compound & space group & case & functional & result \\
\hline
orthorhombic Co$_{2}$FeScSb$_{2}$ & Pmn2$_{1}$ & (010) slab, 8.2 Å thin film & r²SCAN & density of electronic states g(E) within roughly 0.2 eV on either side of the Fermi level 0.554 states/eV per atom; spin polarization near the Fermi level 4.76 %; maximum local spin moment 3.090 Bohr magnetons \\
monoclinic SnHgCu$_{2}$Se$_{3}$Te & Cm & (010)-plane biaxial strain: -1.5%, cell clamped out of plane & GGA-PBEsol & density of electronic states g(E) within roughly 0.2 eV on either side of the Fermi level 0.082 states/eV per atom; energy relative to the unstrained structure 4.973 meV/atom; ⟨σ$_{∥}$⟩ (tension positive) -2.157 GPa \\
hexagonal Ir$_{3}$Co$_{2}$Ti$_{3}$ & P$\bar{6}$2m & uniaxial [0001] strain of -3.6%, laterally clamped & MS-PBEl & density of electronic states g(E) within roughly 0.2 eV on either side of the Fermi level 0.964 states/eV per atom \\
orthorhombic Al$_{6}$CuNiMo$_{2}$ & Amm2 & - & LAK & density of electronic states g(E) within roughly 0.2 eV on either side of the Fermi level 0.378 states/eV per atom \\
tetragonal Nb$_{2}$LaSrO$_{6}$ & I$\bar{4}$2m & - & HSE & density of electronic states g(E) within roughly 0.2 eV on either side of the Fermi level 0.283 states/eV per atom \\
Au3Ag2In & P-6m2 & - & WC & density of electronic states g(E) within roughly 0.2 eV on either side of the Fermi level 0.281 states/eV per atom \\
trigonal Y$_{3}$PBi$_{2}$ & P$\bar{3}$m1 & - & MS0 & density of electronic states g(E) within roughly 0.2 eV on either side of the Fermi level 0.176 states/eV per atom \\
rhombohedral Al$_{3}$CuNbTi & R3m & - & LAK & density of electronic states g(E) within roughly 0.2 eV on either side of the Fermi level 0.512 states/eV per atom \\
orthorhombic ordered Hf$_{0.5}$Zr$_{0.5}$B & Amm2 & - & TASK & density of electronic states g(E) within roughly 0.2 eV on either side of the Fermi level 0.485 states/eV per atom; average Fermi velocity 4.612 10⁵ m/s \\
Mg2Hf2AsP3 & Pm & at 3 GPa & r²SCAN & density of electronic states g(E) within roughly 0.2 eV on either side of the Fermi level 0.136 states/eV per atom \\
orthorhombic NiIrSr & Imma & - & HSE & density of electronic states g(E) within roughly 0.2 eV on either side of the Fermi level 0.452 states/eV per atom; Hill shear modulus 49.74 GPa; E$_{Hill}$ 130.8 GPa; ν$_{VRH}$ 0.315; isotropic aggregate V$_{P}$ 4.182 km/s; polycrystalline shear wave velocity 2.173 km/s \\
In & I4/mmm & - & HSE & density of electronic states g(E) within roughly 0.2 eV on either side of the Fermi level 0.409 states/eV per atom; average Fermi velocity 16.53 10⁵ m/s \\